DFT results

[r2SCAN+rVV10] TiTe₂(0001) on a body-centered cubic W(110) substrate, fit 3: work of interfacial separation = 1.71 J/m², shortest nearest-neighbor distance across the interface = 2.71 Å, contact potential = -0.0142 eV
[r2SCAN+rVV10] Au(110) on a MgI₂(0001) substrate (remark: this method failed a lab check: work of separation): work of interfacial separation = 0.432 J/m²
[r2SCAN+rVV10] Ba₃P₁₄(101̄) on a Ga₂AsP(112) [zincblende (110)] substrate, fit 3: work of interfacial separation = 0.264 J/m², shortest nearest-neighbor distance across the interface = 2.17 Å, interface dipole = -0.528 eV
[r2SCAN+rVV10] tetragonal PbTiO₃(100) on a trigonal La₂O₃(0001) substrate: work of interfacial separation = 1.59 J/m², shortest nearest-neighbor distance across the interface = 1.84 Å, interface dipole = 0.257 eV